Simulation summary

Within r²SCAN, Ni₄Mg₃Ge₄ in Immm, No. 71 is found to have a reflectance (450 nm) of 48 %, a reflectance (550 nm) of 55 %, a reflectance (633 nm) of 53 % and a reflectance (650 nm) of 53 %.
Within r²SCAN, Al₂Ag₄Y₃ in C2/m, No. 12 is found to have a reflectance (450 nm) of 41 %, a reflectance (550 nm) of 56 %, a reflectance (633 nm) of 64 % and a reflectance (650 nm) of 64 %.
ZnCuNb in P2₁/m, No. 11 was studied in r²SCAN, where its reflectance (450 nm) equals 54 %, its reflectance (550 nm) equals 56 %, its reflectance (633 nm) equals 59 % and its reflectance (650 nm) equals 59 %.
Within r²SCAN, In₃Rh₂La₃ in C2/m, No. 12 is found to have a reflectance (450 nm) of 44 %, a reflectance (550 nm) of 53 %, a reflectance (633 nm) of 55 % and a reflectance (650 nm) of 54 %.